Sc₈C₃OS₄ (R3̄m, #166); r2SCAN; magnetic moment per formula unit 0.00 μB
ScCoB₄ (Pbam, #55); r2SCAN; magnetic moment per formula unit 0.00 μB
ZnGa₂SiO₆ (Aem2, #39); r2SCAN; magnetic moment per formula unit 0.00 μB
MnZnO₂ (P1, #1); r²SCAN+rVV10; magnetic moment per formula unit 0.00 μB
WTe₂ (P31m, #157); r²SCAN+rVV10; magnetic moment per formula unit 0.00 μB
FeF₂ (C2/m, #12); HSE06; magnetic moment per formula unit 1.33 μB
In₂Te (P3̄m1, #164); r2SCAN; magnetic moment per formula unit 0.00 μB
K2FePu3O12 (C2/m); r2SCAN; magnetic moment per formula unit 10.00 μB